We ran r²SCAN+rVV10 on AlGa6 (space group R-3m) and found that its volume of the unit cell (hexagonal axes, Z = 3) is 362.2 Å³.

When L12 TiPt3 (space group Pm-3m) is calculated with DFT (PBE), the unit cell volume is 61.46 Å³ and the number of formula units Z is 1.

When dihafnium sulfide (Hf2S) (space group P63/mmc) is calculated with mBEEF, the unit-cell volume (Z = 2) is 113.5 Å³.

We ran DFT (PBEsol) on NbSrNO2 (space group P4/mmm) and found that its cell volume V (Z = 1) is 65.18 Å³ and its volume per atom is 13.04 Å³.

We ran DFT (r2SCAN) on Be9SrO10 (space group R3) and found that its unit-cell volume (hexagonal axes) is 517.2 Å³ and its number of atoms in the cell is 60.

We ran r²SCAN+U on MoTl2LiF6 (space group Fm-3m) and found that its unit-cell volume is 584.4 Å³, its number of atoms in the cell is 40 and its volume per atom is 14.61 Å³.

We ran SCAN on ordered Mg1.5Zn1.5Se2O (space group R32) and found that its volume of the unit cell (hexagonal axes, 36 atoms) is 698.1 Å³ and its volume per atom is 19.39 Å³.

When CoNiAl2 (space group Pmma) is calculated with DFT (r2SCAN), the volume of the conventional unit cell is 91.89 Å³, the number of atoms in the cell is 8 and the volume per atom is 11.49 Å³.

When ZnAg2Sr (space group R3m) is calculated with r²SCAN+SOC, the unit cell volume (hexagonal axes, Z = 3) is 292.3 Å³ and the volume per atom is 24.36 Å³.

When Fe3B4 (space group Immm) is calculated with DFT (r2SCAN), the conventional cell volume (14 atoms) is 108.4 Å³ and the volume per atom is 7.740 Å³.

We ran MACE-MPA-0 (machine-learned potential) on Au5Co (space group P4/mmm) and found that its unit cell volume (Z = 1) is 101.9 Å³.

When Cu2AlYO2Se2 (space group P4mm) is calculated with DFT (PBEsol), the unit-cell volume (Z = 1) is 118.2 Å³.

We ran DFT (PBEsol) on cubic cesium tin tribromide (space group Pm-3m) and found that its unit cell volume (Z = 1) is 191.3 Å³ and its volume per atom is 38.26 Å³.

We ran DFT (r2SCAN) on In2SbSe (space group P4/mmm) and found that its volume of the unit cell (4 atoms) is 106.0 Å³.

When LiCuS (space group Cmcm) is calculated with DFT (PBEsol), the volume of the unit cell (12 atoms) is 172.1 Å³.

When Ti6NO (space group P-31c) is calculated with DFT (r2SCAN), the cell volume V is 217.6 Å³ and the number of formula units Z is 2.

When Pb5C3Ge2 (space group P3m1) is calculated with optB88-vdW, the unit-cell volume is 243.1 Å³ and the number of atoms in the cell is 10.

We ran DFT (PBE) on Zn2Mg2HF7 (space group Cm) and found that its conventional cell volume (Z = 2) is 276.4 Å³.

We ran DFT (r2SCAN) on ZrMnGe (space group P-62m) and found that its unit cell volume (Z = 3) is 154.5 Å³.

When Ag2BaTe2O8 (space group C2) is calculated with DFT (r2SCAN), the unit cell volume (26 atoms) is 416.5 Å³.

When Pd8InGa2 (space group Immm) is calculated with DFT (PBEsol), the unit cell volume is 334.9 Å³, the number of atoms in the cell is 22 and the volume per atom is 15.22 Å³.

When AgTi2B2 (space group Cmmm) is calculated with DFT (r2SCAN), the cell volume (10 atoms) is 118.9 Å³.

We ran DFT-LDA on ordered In0.2Ga0.8P0.6As0.4 (space group R3m) and found that its volume of the unit cell (hexagonal axes) is 651.4 Å³ and its number of atoms in the cell is 30.

When MgGeSb2 (space group I-42d) is calculated with HISS, the cell volume V (16 atoms) is 494.5 Å³.

When TiP2S6 (space group Fdd2) is calculated with revPBE, the unit cell volume (Z = 8) is 1979 Å³.

When IrCo2 (space group Cmcm) is calculated with DFT (r2SCAN), the cell volume is 146.0 Å³ and the number of atoms in the cell is 12.

We ran DFT (PBEsol) on Cs4H4TeS3 (space group Cm) and found that its unit cell volume is 660.0 Å³, its number of atoms in the cell is 24 and its volume per atom is 27.50 Å³.

We ran DFT (r2SCAN) on Co2Fe7 (space group P-3m1) and found that its conventional cell volume (Z = 1) is 103.1 Å³ and its volume per atom is 11.46 Å³.

When ordered Mg0.5Zn0.5O (space group P4/mmm) is calculated with DFT (PBEsol), the unit cell volume (4 atoms) is 38.24 Å³.

We ran DFT (PBE) on TiGe2 (space group I4/mmm) and found that its unit-cell volume is 98.48 Å³ and its number of formula units Z is 2.

When InAgNi (space group P3m1) is calculated with DFT-LDA, the unit cell volume (6 atoms) is 90.87 Å³.

When AlCa2AsO6 (space group Fm-3m) is calculated with r²SCAN+rVV10, the conventional cell volume (Z = 4) is 400.0 Å³.